Calculated properties

Q: What does hybrid DFT (HSE06) give for BaY<sub>2</sub>O<sub>3</sub> (space group C2/m)?
A: The unit cell volume is 189.4 Å³ and the number of formula units Z is 2.